{"compound": "B1 KCl", "method": "DFT-LDA", "volume of the unit cell [Å³]": 224.2, "number of formula units Z": 4, "volume per atom [Å³]": 28.02}
{"compound": "PoSe3", "space_group": "Im-3m", "method": "PET-MAD-S 1.6 (machine-learned potential)", "unit cell volume [Å³]": 208.0, "number of formula units Z": 2}